* Mn3Os [I4/mmm], double counting: fixed, kelvin: 600: PBEsol+DMFT at 600 K with a fixed double counting magnetic-ion character at the poorer band edge in DMFT, set to 0 if gapless or if a wide band determines the gap 0.0 %
* KPS2 [C2/c]: HSE06+D3 formation energy from the elements -0.8 eV/atom
* Cr₂CuKSe₄ [C2, no. 5]: r2SCAN meta-GGA calculated smallest direct band-gap energy Eg,dir 0.45 eV
* 2H-LiNbSe2 [P63/mmc]: r²SCAN, of the electrons alone, at long wavelengths refractive index (RI) 3.570, refractive index anisotropy (Δn) 1.223
* Sn₅Ga₂S₁₁ [P3̄m1, no. 164]: r2SCAN meta-GGA calculated energy gap 0.0 eV
* CsZn4SnSb2 [P4/mmm]: r2SCAN meta-GGA formation energy from the elements -0.2 eV/atom
* magnesium germanium nitride [R3̄m, no. 166]: DFT (PBEsol) elastic tensor component C13 54.92 GPa, elastic tensor component C33 435.6 GPa, elastic tensor component C44 131.4 GPa, ν_VRH 0.194, longitudinal wave velocity of the polycrystalline aggregate 8.571 km s⁻¹, transverse wave speed cT in a polycrystalline solid 5.279 km s⁻¹
* In₆CdCa [Fm3̄m, no. 225], wavelength: 532, thickness: 10: DFT (PBEsol) CIELAB chroma 4, planar-surface αs 13 %, daylight transmittance at a film thickness of 10 nm 21 %, width of the energy window where the principal components of Re ε differ in sign 0.00 eV, 532 nm reflectivity contrast between light polarizations 0 points
* Nb6SnPb [Pm-3]: MACE-MPA-0 (machine-learned potential) transverse wave speed cT in a polycrystalline solid 2.600 km s⁻¹, elastic-constant Debye temperature TD 322.8 K
* Hg₂P₂Se₆ [C2/m, no. 12]: vdW-DF3-opt2 mass per unit volume 6.12 g/cm³, energy above the convex hull of competing phases 18 meV/atom [experiment: Hg2P2Se6 (monoclinic, C2/c): density 6.05 g/cm³ (directly measured, not X-ray)]
* Zr₂PbBaO₆ [R3, no. 146]: DFT (PBE) total magnetic moment per atom 0.0 μB per atom
* inverse perovskite lithium barium fluoride: GW (G0W0 from PBE) calculated smallest direct gap 9.911 eV [experiment: band gap 9.8 eV]